First-principles data

Compound	Symmetry	Method	Remark	Result
Fe-Al compound FeAl	Pm-3m	PBEsol	-	cell volume (Z = 1) 23.04 Å³
Fe-Co-Pt-Ni compound Fe5Co2Pt2Ni	P4mm	MACE-MPA-0 (machine-learned potential)	-	cell volume 126.7 Å³; number of formula units Z 1; volume per atom 12.67 Å³
Na3In	Fm-3m	PET-OMat-S (machine-learned potential)	-	cell volume 483.1 Å³; number of formula units Z 4
Si2O3(SO4)	C2	HSE06	-	cell volume 299.4 Å³; number of formula units Z 2
bismuth scandium selenide BiSc6Se5	C2/m	r²SCAN	-	cell volume (24 atoms) 514.8 Å³
KHgSnF6	P1	r²SCAN	-	cell volume (Z = 2) 327.8 Å³; volume per atom 18.21 Å³
TlBi	F-43m	PBEsol	-	cell volume 321.7 Å³; number of atoms in the cell 8
V-Ru-Ir-Rh compound V2RuIrRh8	C2/m	optPBE-vdW	-	cell volume 336.4 Å³; number of formula units Z 2
CdZn2TeBr4	I-4m2	r²SCAN	-	cell volume (Z = 2) 509.3 Å³
cobalt tin telluride Co2Sn3Te3	R-3	r²SCAN	-	cell volume (hexagonal axes) 1152 Å³; number of atoms in the cell 48
tin niobium germanide SnNb4Ge5	R3m	PBEsol	-	cell volume (hexagonal axes) 565.2 Å³; number of formula units Z 3
TiSn2TaSe3S5	Pm	rev-vdW-DF2	-	cell volume (12 atoms) 276.3 Å³
strontium lead titanium oxide SrPbTi2O6	Cmcm	MACE-MPA-0 (machine-learned potential)	-	cell volume 496.8 Å³; number of atoms in the cell 40; volume per atom 12.42 Å³
rutile MnF2	P42/mnm	MACE-MPA-0 (machine-learned potential)	not the ground state	cell volume 83.64 Å³; number of formula units Z 2; volume per atom 13.94 Å³
indium gallium aluminum nitride In2GaAl2N5	I-4m2	LDA	-	cell volume 245.2 Å³; number of formula units Z 2
diamond (C)	-	vdW-DF3-opt2	-	cell volume (8 atoms) 45.20 Å³; volume per atom 5.650 Å³
Nb2CSn MAX phase	-	r²SCAN	-	cell volume 127.4 Å³; number of formula units Z 2
barium titanium niobium oxide Ba2TiNbO6	P4/mmm	MACE-MPA-0 (machine-learned potential)	-	cell volume 137.9 Å³; number of formula units Z 1
La-Pt-Zn compound LaPt2Zn3	P6/mmm	r²SCAN	-	cell volume 108.9 Å³; number of atoms in the cell 6
silver lithium oxide AgLiO	P4/mmm	SevenNet-0 (machine-learned potential)	-	cell volume (3 atoms) 36.93 Å³; volume per atom 12.31 Å³
Tl6Se2IBr2	C2/m	r2SCAN+rVV10	-	cell volume (Z = 2) 736.8 Å³
hafnium tin sulfide Hf3SnS8	P2	r²SCAN	-	cell volume 265.0 Å³; number of formula units Z 1
Mn2FeSi	F-43m	OFR2	doubtful	cell volume (16 atoms) 169.9 Å³; volume per atom 10.62 Å³
BiNiO3	Pm-3m	r²SCAN	-	cell volume 54.08 Å³; number of formula units Z 1
BiSbSeTe2	P2/m	r2SCAN+D3(BJ)	-	cell volume (Z = 2) 319.6 Å³; volume per atom 31.96 Å³
ordered Ga0.25Al0.75N	P-43m	r²SCAN	-	cell volume (8 atoms) 85.28 Å³; volume per atom 10.66 Å³
Li4AgCuAs2	R3m	PBE	-	cell volume (hexagonal axes) 352.3 Å³; number of formula units Z 3; volume per atom 14.68 Å³
Rh2Si2Se	P21	r2SCAN+rVV10	-	cell volume 1255 Å³; number of formula units Z 16
Ti-Tc-Hg compound Ti2TcHg	P4/mmm	r²SCAN	-	cell volume (4 atoms) 66.44 Å³
Mo-Ni-Ga compound MoNiGa	I4mm	PBEsol	-	cell volume 78.27 Å³; number of formula units Z 2
geversite (PtSb2)	-	LDA	-	cell volume 263.2 Å³; number of formula units Z 4
SrCd2TeO6	R-3	PBEsol	-	cell volume (hexagonal axes) 415.6 Å³; number of atoms in the cell 30